Simulation summary

Ti6RuRh [I4/mmm] by HSE06 hybrid DFT → cell volume V 250.6 Å³, number of atoms in the cell 16
Cd3HgS4 (cadmium mercury sulfide) [Amm2] by r2SCAN meta-GGA → cell volume V 410.2 Å³, number of formula units Z 2
Ba2VS4 (barium vanadium sulfide) [P21/m] by r2SCAN+rVV10 → cell volume V 377.9 Å³, number of formula units Z 2, volume per atom 26.99 Å³
intermetallic V2Mo3 [R-3m] by PET-OMat-S (machine-learned potential) → cell volume V (hexagonal axes, 15 atoms) 221.8 Å³
YBi2O4Cl [P4/mmm] by DFT (PBEsol) → cell volume V (8 atoms) 130.8 Å³
Ti3Ir3GeSi2 [P-6] by DFT (PBEsol) → cell volume V 130.4 Å³, number of formula units Z 1
Bi5Nb3O15 (bismuth niobium oxide) [Pnc2] by r2SCAN+rVV10 → cell volume V 646.8 Å³, number of atoms in the cell 46
PtNiSi (platinum nickel silicide) [F-43m] by MACE-MPA-0 (machine-learned potential) → cell volume V 169.4 Å³, number of formula units Z 4
intermetallic HfTiNi6 [Cmmm] by HSE06 hybrid DFT → cell volume V 193.1 Å³, number of formula units Z 2, volume per atom 12.07 Å³
intermetallic Rh5Pd [P4/mmm] by r2SCAN meta-GGA → cell volume V 83.50 Å³, number of formula units Z 1
B2AlN3 [I-4m2] by PET-OMAD-S (machine-learned potential) → cell volume V 87.30 Å³, number of formula units Z 2
RbLiHgF6 (rubidium lithium mercury fluoride) [P312] by HSEsol → cell volume V (Z = 1) 152.7 Å³